DFT results

Compound & Symmetry & Case & Method & Calculated energy gap [eV] \\
\hline
Hf4AlPC2 & P-6m2 & on the lattice of Hf4InPC2 & r²SCAN & 0.00 \\